DFT results

DFT-r2SCAN predicts that monoclinic Ag3AlIn (No. 14) has an energy above hull of 72 meV/atom, a cohesive energy of 2.91 eV/atom, a states at Fermi level of 0.29 per eV per atom, an unenhanced Sommerfeld coefficient of 3.45 mJ/(mol K²) and a density of 8.60 g/cm³.